Simulation summary

1. rhombohedral TlAg2CeBr6 (R3, rhombohedral): r2SCAN+U shifted to the HSE06 gap absorption threshold for vertical transitions at α = 1 μm⁻¹ 3.91 eV, calculated onset energy in excess of the band gap Eg 0.39 eV, absorption threshold for vertical transitions at α = 10 μm⁻¹ 5.10 eV, direct absorption coefficient at 589 nm 0.00 per μm, photovoltaic efficiency limit of a 0.5 μm film from direct optical transitions 0.5 %
2. monoclinic Dy4B4O11F2 (C2/c, monoclinic): r2SCAN meta-GGA C46 2.4 GPa
3. orthorhombic Ba4P (Fdd2, orthorhombic): r2SCAN+rVV10 electron occupation of the 5p subshell per barium atom 6.0, normalized first moment of the occupied Ba 5p projected density of states about EF -14.55 eV, electron occupation of the 3p subshell per phosphorus atom 5.0, normalized first moment of the occupied P 3p projected density of states about EF -2.18 eV
4. orthorhombic SrPt2Al5 (Immm, orthorhombic): r2SCAN meta-GGA shear modulus μ 53.5 GPa, E 133 GPa, Poisson's ratio (μ) 0.25, density ρ 6.69 g/cm³, bulk modulus 86.8 GPa, universal anisotropy index A^U 0.13
5. rhombohedral ordered ZnIn0.5Al0.5 (R-3m, rhombohedral): r2SCAN meta-GGA mean atomic volume 18.0 Å³/atom
6. zinc-blende ZnS (F-43m), C on S's site, in the growth that favours it most: r2SCAN with HSE06 band edges formation energy with the Fermi level at midgap 3.76 eV
7. orthorhombic Sc3GeAs2 (Immm, orthorhombic): r2SCAN meta-GGA mean atomic volume 20.7 Å³/atom
8. triclinic C12H14FeN4O6 (P-1, triclinic): r2SCAN+rVV10 average net Bader charge per Fe atom 1.61 e, average net Bader charge per C atom 0.65 e, average net Bader charge per O atom -1.27 e, average net Bader charge per N atom -1.29 e, average net Bader charge per H atom 0.24 e
9. CeMgSn (Pnma): r2SCAN meta-GGA mean atomic volume 27.7 Å³/atom
10. Ruddlesden-Popper Sr2SnO4 (I4/mmm, tetragonal), free holes: HSE06 + SOC Seebeck coefficient at 600 K and a carrier concentration of 1e+18 cm⁻³ 721 μV/K, Seebeck coefficient at 600 K and a carrier concentration of 1e+19 cm⁻³ 523 μV/K, Seebeck coefficient at 600 K and a carrier concentration of 1e+20 cm⁻³ 326 μV/K, Seebeck coefficient at 600 K and a carrier concentration of 1e+21 cm⁻³ 138 μV/K
11. tetragonal NiNbO4 (I4_1md, tetragonal), (1 0 0) surface plane: r2SCAN meta-GGA (remark: may be polar) specific surface energy 1.25 J/m^2
12. YHf2Rh3 (P4/mmm): r2SCAN meta-GGA phonon contribution to the basal-plane electrical resistivity at 300 K 26.91 μΩ cm, phonon-limited resistivity along the c axis at 300 K 42.63 μΩ cm, electron-phonon mass enhancement parameter λ 0.510, electron mean free path (EMFP) at 300 K 4.472 nm